Values from experiment

[experimental] Ga: Sommerfeld coefficient = 0.597 mJ/(mol K²)
[experimental] Cd: Sommerfeld coefficient = 0.711 mJ/(mol K²)
[experimental] CeCu2Si2: Sommerfeld coefficient = 1100 mJ/(mol K²)
[experimental] YbNi2B2C (heavy fermion, below 1 K): Sommerfeld coefficient = 529.8 mJ/(mol K²)
[experimental] PrV2Al20 (approximate, normal state above 0.7 K): Sommerfeld coefficient = 897 mJ/(mol K²)
[experimental] CePt2In7: Sommerfeld coefficient = 340 mJ/(mol K²)
[experimental] CePtSi (heavy-fermion low-temperature C/T): Sommerfeld coefficient = 801 mJ/(mol K²)
[experimental] CeSb (in 10 T magnetic field, estimated from 2-5 K data): Sommerfeld coefficient = 13 mJ/(mol K²)
[experimental] Rh: Sommerfeld coefficient = 4.7 mJ/(mol K²)
[experimental] C6Li: Sommerfeld coefficient = 3.5 mJ/(mol K²)
[experimental] Ta: Sommerfeld coefficient = 5.69 mJ/(mol K²)
[experimental] Ce5Rh3 (from paramagnetic range above ordering, zero field): Sommerfeld coefficient = 649.6 mJ/(mol K²)
[experimental] Cu: Sommerfeld coefficient = 0.668 mJ/(mol K²)
[experimental] FePd3 (atomically disordered alloy): Sommerfeld coefficient = 45.12 mJ/(mol K²)
[experimental] Ti: Sommerfeld coefficient = 3.36 mJ/(mol K²)
[experimental] Li (low temperature): Sommerfeld coefficient = 1.8 mJ/(mol K²)
[experimental] Zn (low-temperature linear term, rough value): Sommerfeld coefficient = 0.586 mJ/(mol K²)
[experimental] CeB6 (Pm-3m, CaB6 type): Sommerfeld coefficient = 249.9 mJ/(mol K²)
[experimental] Nb0.9913Ta0.0087: Sommerfeld coefficient = 8.02 mJ/(mol K²)
[experimental] Sc0.756In0.244 (P63/mmc, D0_19, at 9.98 T, spin fluctuations quenched): Sommerfeld coefficient = 10.7 mJ/(mol K²)
[experimental] Li2Pd3B (P4332, cubic P4_332): Sommerfeld coefficient = 9 mJ/(mol K²)
[experimental] NpSn3 (paramagnetic state, above the Neel temperature): Sommerfeld coefficient = 242 mJ/(mol K²)
[experimental] VBe12: Sommerfeld coefficient = 1.38 mJ/(mol K²)
[experimental] Al (normal state in 300 Oe field): Sommerfeld coefficient = 1.35 mJ/(mol K²)